First-principles data

BaNi₃(CO₃)₄ (R32, No. 155) | r²SCAN+U | C11: 214 GPa | C12: 115 GPa | C13: 81.5 GPa | C33: 122 GPa | C44: 37.9 GPa | C14: 17.6 GPa
LiCaPuO₅ (C2/c, No. 15) | r²SCAN+U | theoretical energy band gap: 1.86 eV